r²SCAN + SOC run on CaTiN2 (Pmmn), electrons (remark: The undoped crystal's own electrons and holes change the coefficient by 10 μV/K or more up to 10¹⁸ per cm³ at 900 K, and the second set's often at heavier doping and lower temperature too. Those values hang on the gap, and on giving electrons and holes the same relaxation time. r2SCAN usually makes a gap too narrow. HSE06 gives these bands a gap of 1.84 eV) finished: thermoelectric power (TEP) at 900 K with doping of 1e+18 per cubic centimetre = -559 μV K⁻¹, thermoelectric power (TEP) at 900 K with doping of 1e+19 per cubic centimetre = -371 μV K⁻¹, thermoelectric power (TEP) at 900 K with doping of 1e+20 per cubic centimetre = -175 μV K⁻¹
r²SCAN + SOC run on AgAlS2 (P3m1), electrons finished: thermoelectric power (TEP) at 900 K with doping of 1e+18 per cubic centimetre = -682 μV K⁻¹, thermoelectric power (TEP) at 900 K with doping of 1e+19 per cubic centimetre = -484 μV K⁻¹, thermoelectric power (TEP) at 900 K with doping of 1e+20 per cubic centimetre = -292 μV K⁻¹, thermoelectric power (TEP) at 900 K with doping of 1e+21 per cubic centimetre = -119 μV K⁻¹
HSE06 + SOC run on Ag1 Al5 Se8 (P-42m), electron carriers finished: thermoelectric power (TEP) at 900 K with doping of 1e+18 per cubic centimetre = -580 μV K⁻¹, thermoelectric power (TEP) at 900 K with doping of 1e+19 per cubic centimetre = -387 μV K⁻¹, thermoelectric power (TEP) at 900 K with doping of 1e+20 per cubic centimetre = -222 μV K⁻¹, thermoelectric power (TEP) at 900 K with doping of 1e+21 per cubic centimetre = -106 μV K⁻¹
r²SCAN + SOC run on As2 Bi1 S4 (P1), hole transport (remark: The undoped crystal's own electrons and holes change the coefficient by 10 μV/K or more up to 10¹⁸ per cm³ at 900 K, and the second set's often at heavier doping and lower temperature too. Those values hang on the gap, and on giving electrons and holes the same relaxation time. r2SCAN usually makes a gap too narrow. HSE06 gives these bands a gap of 1.36 eV) finished: thermoelectric power (TEP) at 900 K with doping of 1e+18 per cubic centimetre = 284 μV K⁻¹, thermoelectric power (TEP) at 900 K with doping of 1e+19 per cubic centimetre = 517 μV K⁻¹, thermoelectric power (TEP) at 900 K with doping of 1e+20 per cubic centimetre = 329 μV K⁻¹, thermoelectric power (TEP) at 900 K with doping of 1e+21 per cubic centimetre = 138 μV K⁻¹
r²SCAN + SOC run on Bi4 Nb2 O11 (P-1), hole transport (remark: The holes are so heavy that they may hop rather than move in bands, which the calculation assumes) finished: thermoelectric power (TEP) at 900 K with doping of 1e+18 per cubic centimetre = 783 μV K⁻¹, thermoelectric power (TEP) at 900 K with doping of 1e+19 per cubic centimetre = 585 μV K⁻¹, thermoelectric power (TEP) at 900 K with doping of 1e+20 per cubic centimetre = 386 μV K⁻¹, thermoelectric power (TEP) at 900 K with doping of 1e+21 per cubic centimetre = 185 μV K⁻¹
HSE06 + SOC run on O2 Sc1 Te1 Y1 (P2₁/m), hole transport finished: thermoelectric power (TEP) at 900 K with doping of 1e+18 per cubic centimetre = 634 μV K⁻¹, thermoelectric power (TEP) at 900 K with doping of 1e+19 per cubic centimetre = 436 μV K⁻¹, thermoelectric power (TEP) at 900 K with doping of 1e+20 per cubic centimetre = 242 μV K⁻¹, thermoelectric power (TEP) at 900 K with doping of 1e+21 per cubic centimetre = 64 μV K⁻¹
r²SCAN + SOC run on Zn2In2S5 (P63mc), holes (remark: The undoped crystal's own electrons and holes change the coefficient by 10 μV/K or more up to 10¹⁹ per cm³ at 600 K and up to 10¹⁹ at 900 K, and the second set's often at heavier doping and lower temperature too. Those values, of which some even have their sign reversed, hang on the gap, and on giving electrons and holes the same relaxation time. r2SCAN usually makes a gap too narrow. HSE06 gives these bands a gap of 0.85 eV) finished: thermoelectric power (TEP) at 900 K with doping of 1e+19 per cubic centimetre = 143 μV K⁻¹, thermoelectric power (TEP) at 900 K with doping of 1e+20 per cubic centimetre = 241 μV K⁻¹, thermoelectric power (TEP) at 900 K with doping of 1e+21 per cubic centimetre = 51 μV K⁻¹
r²SCAN + SOC run on Ba1 Ge3 O9 Sn1 (P-6c2), electron carriers finished: thermoelectric power (TEP) at 900 K with doping of 1e+18 per cubic centimetre = -516 μV K⁻¹, thermoelectric power (TEP) at 900 K with doping of 1e+19 per cubic centimetre = -320 μV K⁻¹, thermoelectric power (TEP) at 900 K with doping of 1e+20 per cubic centimetre = -143 μV K⁻¹
r²SCAN + SOC run on Ba1 O8 Se2 Zn1 (R-3), hole transport (remark: The holes are so heavy that they may hop rather than move in bands, which the calculation assumes) finished: thermoelectric power (TEP) at 900 K with doping of 1e+18 per cubic centimetre = 882 μV K⁻¹, thermoelectric power (TEP) at 900 K with doping of 1e+19 per cubic centimetre = 683 μV K⁻¹, thermoelectric power (TEP) at 900 K with doping of 1e+20 per cubic centimetre = 485 μV K⁻¹, thermoelectric power (TEP) at 900 K with doping of 1e+21 per cubic centimetre = 286 μV K⁻¹
r²SCAN + SOC run on Ag2 O12 Sr1 V4 (P4/nbm), hole transport (remark: The holes are so heavy that they may hop rather than move in bands, which the calculation assumes) finished: thermoelectric power (TEP) at 900 K with doping of 1e+18 per cubic centimetre = 806 μV K⁻¹, thermoelectric power (TEP) at 900 K with doping of 1e+19 per cubic centimetre = 608 μV K⁻¹, thermoelectric power (TEP) at 900 K with doping of 1e+20 per cubic centimetre = 409 μV K⁻¹, thermoelectric power (TEP) at 900 K with doping of 1e+21 per cubic centimetre = 208 μV K⁻¹
r²SCAN + SOC run on Bi1 Cl1 O3 Se1 (P2₁2₁2₁), electron carriers finished: thermoelectric power (TEP) at 900 K with doping of 1e+18 per cubic centimetre = -771 μV K⁻¹, thermoelectric power (TEP) at 900 K with doping of 1e+19 per cubic centimetre = -572 μV K⁻¹, thermoelectric power (TEP) at 900 K with doping of 1e+20 per cubic centimetre = -374 μV K⁻¹, thermoelectric power (TEP) at 900 K with doping of 1e+21 per cubic centimetre = -178 μV K⁻¹
r²SCAN + SOC run on La3NS3 (Pnma), electrons finished: thermoelectric power (TEP) at 900 K with doping of 1e+18 per cubic centimetre = -579 μV K⁻¹, thermoelectric power (TEP) at 900 K with doping of 1e+19 per cubic centimetre = -382 μV K⁻¹, thermoelectric power (TEP) at 900 K with doping of 1e+20 per cubic centimetre = -192 μV K⁻¹, thermoelectric power (TEP) at 900 K with doping of 1e+21 per cubic centimetre = -47 μV K⁻¹
r²SCAN + SOC run on ordered ZnTe₀.₁₂₅Se₀.₈₇₅ (F-43m), electron carriers finished: thermoelectric power (TEP) at 900 K with doping of 1e+18 per cubic centimetre = -379 μV K⁻¹, thermoelectric power (TEP) at 900 K with doping of 1e+19 per cubic centimetre = -194 μV K⁻¹, thermoelectric power (TEP) at 900 K with doping of 1e+20 per cubic centimetre = -67 μV K⁻¹
HSE06 + SOC run on Ag1 B1 Se2 (P-1), electron carriers finished: thermoelectric power (TEP) at 900 K with doping of 1e+18 per cubic centimetre = -583 μV K⁻¹, thermoelectric power (TEP) at 900 K with doping of 1e+19 per cubic centimetre = -386 μV K⁻¹, thermoelectric power (TEP) at 900 K with doping of 1e+20 per cubic centimetre = -202 μV K⁻¹, thermoelectric power (TEP) at 900 K with doping of 1e+21 per cubic centimetre = -61 μV K⁻¹
HSE06 + SOC run on O4 Pb1 Zr1 (I4₁md), electron carriers finished: thermoelectric power (TEP) at 900 K with doping of 1e+18 per cubic centimetre = -485 μV K⁻¹, thermoelectric power (TEP) at 900 K with doping of 1e+19 per cubic centimetre = -290 μV K⁻¹, thermoelectric power (TEP) at 900 K with doping of 1e+20 per cubic centimetre = -120 μV K⁻¹
r²SCAN + SOC run on BaRu2Ge2 (Fddd), holes (remark: The undoped crystal's own electrons and holes change the coefficient by 10 μV/K or more up to 10²¹ per cm³ at 300 K, up to 10²¹ at 600 K and up to 10²¹ at 900 K, and the second set's often at heavier doping and lower temperature too. Those values hang on the overlap, and on giving electrons and holes the same relaxation time. HSE06 gives these bands no gap) finished: thermoelectric power (TEP) at 900 K with doping of 1e+18 per cubic centimetre = 17 μV K⁻¹, thermoelectric power (TEP) at 900 K with doping of 1e+19 per cubic centimetre = 18 μV K⁻¹, thermoelectric power (TEP) at 900 K with doping of 1e+20 per cubic centimetre = 20 μV K⁻¹, thermoelectric power (TEP) at 900 K with doping of 1e+21 per cubic centimetre = 35 μV K⁻¹
HSE06 + SOC run on Ag3 La1 S3 (R-3), hole transport finished: thermoelectric power (TEP) at 900 K with doping of 1e+18 per cubic centimetre = 769 μV K⁻¹, thermoelectric power (TEP) at 900 K with doping of 1e+19 per cubic centimetre = 570 μV K⁻¹, thermoelectric power (TEP) at 900 K with doping of 1e+20 per cubic centimetre = 372 μV K⁻¹, thermoelectric power (TEP) at 900 K with doping of 1e+21 per cubic centimetre = 176 μV K⁻¹
HSE06 + SOC run on In1 S3 Sc1 (P2₁/m), electron carriers finished: thermoelectric power (TEP) at 900 K with doping of 1e+18 per cubic centimetre = -735 μV K⁻¹, thermoelectric power (TEP) at 900 K with doping of 1e+19 per cubic centimetre = -536 μV K⁻¹, thermoelectric power (TEP) at 900 K with doping of 1e+20 per cubic centimetre = -340 μV K⁻¹, thermoelectric power (TEP) at 900 K with doping of 1e+21 per cubic centimetre = -154 μV K⁻¹
r²SCAN + SOC run on Ag1 In3 Sb2 Te2 (P-4m2), hole transport (remark: The undoped crystal's own electrons and holes change the coefficient by 10 μV/K or more up to 10¹⁹ per cm³ at 300 K, up to 10¹⁹ at 600 K and up to 10²⁰ at 900 K, and the second set's often at heavier doping and lower temperature too. Those values, of which some even have their sign reversed, hang on the gap, and on giving electrons and holes the same relaxation time. r2SCAN usually makes a gap too narrow. HSE06 gives these bands a gap of 0.27 eV) finished: thermoelectric power (TEP) at 900 K with doping of 1e+18 per cubic centimetre = -80 μV K⁻¹, thermoelectric power (TEP) at 900 K with doping of 1e+20 per cubic centimetre = 186 μV K⁻¹, thermoelectric power (TEP) at 900 K with doping of 1e+21 per cubic centimetre = 84 μV K⁻¹
r²SCAN + SOC run on Ba(OH)I (Pnma), electrons finished: thermoelectric power (TEP) at 900 K with doping of 1e+18 per cubic centimetre = -640 μV K⁻¹, thermoelectric power (TEP) at 900 K with doping of 1e+19 per cubic centimetre = -443 μV K⁻¹, thermoelectric power (TEP) at 900 K with doping of 1e+20 per cubic centimetre = -252 μV K⁻¹, thermoelectric power (TEP) at 900 K with doping of 1e+21 per cubic centimetre = -103 μV K⁻¹
r²SCAN + SOC run on monoclinic SrCrO₄, electron carriers (remark: The electrons are so heavy that they may hop rather than move in bands, which the calculation assumes) finished: thermoelectric power (TEP) at 900 K with doping of 1e+18 per cubic centimetre = -887 μV K⁻¹, thermoelectric power (TEP) at 900 K with doping of 1e+19 per cubic centimetre = -689 μV K⁻¹, thermoelectric power (TEP) at 900 K with doping of 1e+20 per cubic centimetre = -490 μV K⁻¹, thermoelectric power (TEP) at 900 K with doping of 1e+21 per cubic centimetre = -291 μV K⁻¹
HSE06 + SOC run on Si (Ia-3), electron carriers finished: thermoelectric power (TEP) at 900 K with doping of 1e+18 per cubic centimetre = 6 μV K⁻¹, thermoelectric power (TEP) at 900 K with doping of 1e+19 per cubic centimetre = -9 μV K⁻¹, thermoelectric power (TEP) at 900 K with doping of 1e+20 per cubic centimetre = -108 μV K⁻¹, thermoelectric power (TEP) at 900 K with doping of 1e+21 per cubic centimetre = -135 μV K⁻¹
HSE06 + SOC run on Pb1 Se1 (P6₃mc), hole transport finished: thermoelectric power (TEP) at 900 K with doping of 1e+18 per cubic centimetre = -31 μV K⁻¹, thermoelectric power (TEP) at 900 K with doping of 1e+19 per cubic centimetre = 28 μV K⁻¹, thermoelectric power (TEP) at 900 K with doping of 1e+20 per cubic centimetre = 149 μV K⁻¹
r²SCAN + SOC run on Ba6 Nb4 O18 Sn1 (R-3m), electron carriers finished: thermoelectric power (TEP) at 900 K with doping of 1e+18 per cubic centimetre = -843 μV K⁻¹, thermoelectric power (TEP) at 900 K with doping of 1e+19 per cubic centimetre = -645 μV K⁻¹, thermoelectric power (TEP) at 900 K with doping of 1e+20 per cubic centimetre = -446 μV K⁻¹, thermoelectric power (TEP) at 900 K with doping of 1e+21 per cubic centimetre = -247 μV K⁻¹